Within DFT-PBEsol, a substitutional In impurity at the Ga site (InGa) (next to 4 As) in Al$_{3}$Ga$_{3}$P$_{4}$As$_{2}$ (P$\bar{4}$m2, tetragonal) (site fraction 1/12) is found to have a substitution energy E$_{sub}$ of 0.47 eV.
Within hybrid DFT (HSE06), a substitutional P impurity at the O site ($\mathrm{P_{O}}$) (5-fold site) in VLaO$_{3}$ (Pnma, orthorhombic) (site fraction 1/24) (remark: not the ground state) is found to have a substitution energy E$_{sub}$ of 6.87 eV.
Within hybrid DFT (HSE06), a substitutional Hg impurity at the Ga site ($\mathrm{Hg_{Ga}}$) (site 2 of 2) in Ga$_{3}$V (I4/mmm, tetragonal) (site fraction 1/27) is found to have a substitution energy E$_{sub}$ of 1.28 eV.
Within hybrid DFT (HSE06), a substitutional Co impurity at the Ir site ($\mathrm{Co_{Ir}}$) in Cu3Au-type Ir$_{3}$V (site fraction 1/24) is found to have a substitution energy E$_{sub}$ of 1.35 eV.
Within PET-OMat-S (machine-learned potential), a substitutional Si impurity at the Ge site (SiGe) (site 2 of 4) in CuNiLa$_{2}$Ge$_{4}$ (C2, monoclinic) (site fraction 1/16) is found to have a substitution energy E$_{sub}$ of 0.04 eV.
In substituting for Ge in Sr3GeO5 (I4/mcm) (1 in 4) was studied in hybrid DFT (HSE06), where its substitution energy E$_{sub}$ equals 4.63 eV.
Within hybrid DFT (HSE06), a substitutional Ga impurity at the Al site (GaAl) in AlPdMgBa (R3m, rhombohedral) (site fraction 1/8) (remark: doubtful: it includes the strain energy of another functional's geometry) is found to have a substitution energy E$_{sub}$ of -0.22 eV.
Within r2SCAN+SOC, a substitutional P impurity at the As site (PAs) (next to 3 Ga and 1 In) in ordered In$_{0.5}$Ga$_{0.5}$As (Pmm2, orthorhombic) (site fraction 1/12) is found to have a substitution energy E$_{sub}$ of 0.01 eV.